Computed values

monoclinic C5H4ClGeNOS [P21/c] was studied in r2SCAN+SOC, where its valence-band spin splitting Δv equals 0.00 meV, its VB spin-splitting coefficient α equals 0.00 eV Å, its conduction band spin-splitting energy equals 0.00 meV and its spin-splitting strength α in the conduction band equals 0.00 eV Å.
Within r2SCAN+rVV10 shifted to the HSE06 gap, monoclinic Cs6AuH3F2 [C2/m] is found to have an E_onset (direct absorption, α = 1/μm) of 2.87 eV, a computed absorption onset relative to the band gap of 0.01 eV, an E_onset (direct absorption, α = 10/μm) of 3.60 eV, an α_dir(589 nm) of 0.00 per μm and an ideal PCE at 0.5 μm absorber thickness (direct transitions only) of 6.0 %.
Within DFT (r2SCAN), orthorhombic TiRhIr4 [Cmmm] is found to have a real part ε1 of the complex permittivity for 633 nm light of -6.2 and an imaginary relative permittivity (2nk) at 633 nm of 43.
Within DFT (r2SCAN), orthorhombic Ti2Rh3Ir3 [Pmmm] is found to have an imaginary part of the interband dielectric function at 0.5 eV of 43, an imaginary part of the interband dielectric function at 0.75 eV of 33, an imaginary part of the interband dielectric function at 1 eV of 42, an imaginary part of the interband dielectric function at 1.25 eV of 45, an imaginary part of the interband dielectric function at 1.5 eV of 28 and an imaginary part of the interband dielectric function at 2 eV of 43.
Within DFT (r2SCAN), hexagonal La2Ni3Ge [P-6m2] (remark: metallic, and in good metals electrons carry most of the heat) is found to have an electronic thermal conductivity LσT at room temperature (Wiedemann–Franz) of 19 W/m-K, a B/G ratio of 3.10, a vl of 4.26 km/s, a speed of sound (transverse waves) of 2.02 km/s, a vm of 2.27 km/s, a Debye temperature θD of 249 K and a minimal lattice thermal conductivity (k_min) of 0.62 W/m-K.
tetragonal LaPd2ZnGa [I-4m2] was studied in DFT (r2SCAN), where its Fermi-level density of states equals 0.54 per eV per atom.
Within r2SCAN+U, monoclinic SrMn(SeO3)2 [P21/c] is found to have a shear modulus G of 19 GPa and a Young modulus of 48 GPa.
tetragonal YIrSi3 [I4mm] was studied in DFT (r2SCAN), where its Fermi-level density of states equals 0.25 per eV per atom.
Within DFT (r2SCAN), monoclinic Tm2OS2 [P21/c] is found to have an average Tm vibrational frequency ωav of 120 cm-1, an average O vibrational frequency ωav of 435 cm-1 and an average S vibrational frequency ωav of 243 cm-1.
Within PBE0, In-site Mg complexed with In-site Zr (MgIn–ZrIn) in bixbyite In2O3 [Ia-3] is found to have a complex binding energy for Mg_{In}⁰ + Zr_{In}⁺ → (Mg_{In}–Zr_{In})⁺ (> 0 is attractive) of 0.13 eV and a complex binding energy for Mg_{In}⁻ + Zr_{In}⁺ → (Mg_{In}–Zr_{In})⁰ (> 0 is attractive) of 0.48 eV.
Within DFT (r2SCAN), orthorhombic Sr2MgRh2 [Immm] is found to have a real part ε1 of the complex permittivity for 633 nm light of -1.1 and an imaginary relative permittivity (2nk) at 633 nm of 15.
Within DFT (r2SCAN), orthorhombic Sr3Mg3Ag8 [Immm] is found to have an imaginary part of the interband dielectric function at 0.5 eV of 99, an imaginary part of the interband dielectric function at 0.75 eV of 52, an imaginary part of the interband dielectric function at 1 eV of 42, an imaginary part of the interband dielectric function at 1.25 eV of 27, an imaginary part of the interband dielectric function at 1.5 eV of 18 and an imaginary part of the interband dielectric function at 2 eV of 8.7.
Within DFT (r2SCAN), tetragonal Ta4NbRu [P4/mmm] is found to have a nearest-neighbour Ta–Ru distance of 2.77 angstrom and a nearest-neighbour Ta–Nb distance of 2.83 angstrom.
Within HSE06+SOC, tetragonal Ag6CrSiO8 [I41/amd] is found to have an undoped Seebeck coefficient at 600 K of -286 μV K⁻¹ and an undoped Seebeck coefficient at 900 K of -239 μV K⁻¹.
Within DFT (r2SCAN), Mg6NiBi2 [P-62m] is found to have a shear modulus G of 23.4 GPa, a Young modulus of 60.2 GPa, a ν of 0.28, a calculated density of 5.12 g/cm³, a bulk modulus of 46.5 GPa and an A^U of 0.18.
orthorhombic CdInSbTe [Pmn21] was studied in DFT (r2SCAN), where its calculated density equals 5.61 g/cm³, its energy above the lowest-energy combination of other phases equals 16 meV atom⁻¹ and its energy of cohesion equals 2.46 eV atom⁻¹.
Within DFT (r2SCAN), tetragonal SrMg2In4 [I4/mmm] is found to have an E_f of -0.3 eV atom⁻¹.
amorphous Ge37Te50Se13 was studied in r2SCAN+rVV10 (remark: a learned potential made the glass; this method failed its lab check; its conductivities tend to be low), where its Allen-Feldman thermal conductivity at room temperature equals 0.142 W/m-K and its thermal diffusivity D at room temperature equals 0.113 mm²/s.
Te-site Sb (SbTe) in wurtzite CdTe [P63mc] (in the growth limit that most favours this defect) was studied in r2SCAN+rVV10 with HSE06 band edges (remark: further charges may be stable), where its energy of formation for net charge +2 with the electron chemical potential at the VBM equals 1.70 eV, its energy of formation for net charge +1 with the electron chemical potential at the VBM equals 1.26 eV, its energy of formation for net charge 0 with the electron chemical potential at the VBM equals 0.94 eV and its energy of formation for net charge -1 with the electron chemical potential at the VBM equals 1.41 eV.
Within r2SCAN+rVV10, a film of hexagonal perovskite Ba5Nb4O15 (0001) on P-AuBr (001) is found to have an ideal work of separation of 0.30 J/m2, a closest atomic contact across the interface of 3.01 angstrom and a potential step due to the interface dipole of -0.37 eV.
Within DFT (r2SCAN), TiCr [P63/mmc] is found to have an imaginary part of the interband dielectric function at 0.5 eV of 87, an imaginary part of the interband dielectric function at 0.75 eV of 66, an imaginary part of the interband dielectric function at 1 eV of 49, an imaginary part of the interband dielectric function at 1.25 eV of 40, an imaginary part of the interband dielectric function at 1.5 eV of 33 and an imaginary part of the interband dielectric function at 2 eV of 27.
Within DFT (r2SCAN), delta-Ga [R-3m] is found to have a Ga 4s orbital occupancy per atom of 1.1, an occupied Ga 4s band centre relative to EF of -5.65 eV, a Ga 4p orbital occupancy per atom of 1.8 and an occupied Ga 4p band centre relative to EF of -4.26 eV.
Within r2SCAN+U, triclinic MgV2O4 [P-1] is found to have an average electron effective mass of 3.50 mₑ.
MgCd3Te3Se [Pm] was studied in DFT (LDA), where its mean atomic volume equals 32 Å^3/atom.